Calculated properties

PuHBrCl (space group R3m) / r2SCAN+rVV10 / relaxation strain of the exfoliated layer 0.0 % / centre-to-centre layer separation in the crystal 6.71 Å / shortest interatomic distance between layers 3.76 Å
CuAuBi (space group P-3m1) / r2SCAN+rVV10 / relaxation strain of the exfoliated layer 2.2 % / centre-to-centre layer separation in the crystal 8.54 Å / shortest interatomic distance between layers 3.48 Å
Sn3S4 (space group R-3m) / r2SCAN+rVV10 / relaxation strain of the exfoliated layer -0.3 % / centre-to-centre layer separation in the crystal 12.39 Å / shortest interatomic distance between layers 3.64 Å
ZrSeS (space group P3m1) / r2SCAN+rVV10 / relaxation strain of the exfoliated layer 0.0 % / centre-to-centre layer separation in the crystal 6.03 Å / shortest interatomic distance between layers 3.71 Å
CeCmPo6 (space group Amm2) / r2SCAN+rVV10 / relaxation strain of the exfoliated layer 0.0 % / centre-to-centre layer separation in the crystal 13.33 Å / shortest interatomic distance between layers 4.46 Å